With PBEsol, we obtain for Ga3 Zr1 (space group I4/mmm) a density of states within about 0.2 eV of the Fermi level of 0.276 states/eV per atom, a mean Fermi velocity of 7.348 10⁵ m/s, a Drude plasma energy (mean over directions) of 5.104 eV, a Drude plasma energy (in the basal plane) of 5.246 eV, a Drude plasma energy (along c) of 4.807 eV and a resistivity times mean free path, ρλ (mean over directions) of 15.19 10⁻¹⁶ Ω m².